## orthorhombic NiGeO3 [Pnma]
r2SCAN+U results
heat of formation: -1.65 eV per atom

## fluorite-type AuGa2
revTPSS results
heat of formation: -0.19 eV per atom